Computed values

Crystal & Symmetry & Method & 2p orbital population per C atom (occupied states) & C 2p-band center vs. VBM (occupied states) [eV] & 1s orbital population per H atom (occupied states) & H 1s-band center vs. VBM (occupied states) [eV] & 2p orbital population per O atom (occupied states) & O 2p-band center vs. VBM (occupied states) [eV] \\
\hline
C₁₁H₁₈INO & P-1 & r2SCAN+rVV10 & 2.9 & -5.23 & 0.6 & -5.72 & 4.7 & -4.31 \\